Ra3USe7 (space group Imm2); r²SCAN+rVV10; net moment 0.00 μB/formula unit
Cs$_{2}$LiVO$_{4}$ (space group Cmc2$_{1}$); r²SCAN+rVV10; net moment 0.00 μB/formula unit
Co2As2O5 (space group Pccn); r²SCAN+U (remark: the magnetic order is undecided); net moment 0.00 μB/formula unit
PuCoBC (space group P4/nmm); r²SCAN; net moment 4.1 μB/formula unit
Ti$_{3}$C (space group Immm); r²SCAN; net moment 0.00 μB/formula unit
Ca$_{3}$Rh$_{4}$Ge$_{4}$ (space group I$\bar{4}$3m); r²SCAN; net moment 0.00 μB/formula unit
antifluorite rubidium selenide (space group Fm$\bar{3}$m); LAK; net moment 0.00 μB/formula unit
Ti$_{4}$C$_{3}$N (space group I4/mmm); r²SCAN; net moment 0.00 μB/formula unit
CaRhSi (space group P4/nmm); r²SCAN; net moment 0.00 μB/formula unit
MgSi$_{4}$C$_{4}$ (space group R$\bar{3}$m); HSEsol; net moment 0.00 μB/formula unit
Tl$_{3}$AlF$_{6}$ (thallium hexafluoroaluminate) (space group C2/m); PBE0; net moment 0.00 μB/formula unit
RbNaMn$_{2}$N$_{4}$ (space group R3); r²SCAN; net moment 0.00 μB/formula unit
LiFe(SO$_{4}$)F (lithium iron fluorosulfate) (space group P$\bar{1}$); r²SCAN+U; net moment 0.00 μB/formula unit
Sr$_{2}$Lu$_{2}$S$_{5}$ (space group C2/m); r²SCAN+rVV10; net moment 0.00 μB/formula unit
Fe2Co4NiPtB4 (space group Amm2, orthorhombic); AM05 (remark: another spin order may be lower); net moment 8.92 μB/formula unit
Al$_{2}$SeO$_{6}$ (space group Pnnm); r²SCAN; net moment 0.00 μB/formula unit